Calculations on Ga5Sb2As3 [I-4m2, #119] with DFT-LDA yield a unit-cell volume of 487.5 Å³ and a number of formula units Z of 2.
Calculations on CsCl-type iron monosilicide with PET-OMat-S (machine-learned potential) yield a unit-cell volume (Z = 1) of 20.91 Å³.
Calculations on K2MnCl4Br2 [I4/mmm, #139] with BLYP yield a unit-cell volume of 520.8 Å³ and a number of formula units Z of 2.
With r2SCAN+rVV10, we obtain for PrRhO3 [Pnma, #62] a unit-cell volume of 245.0 Å³ and a number of atoms in the cell of 20.